Simulation summary

crystal & space group & method & mean electron mass [m_e] \\
\hline
Li4PtRhO6 & C2 & r2SCAN & 27.00 \\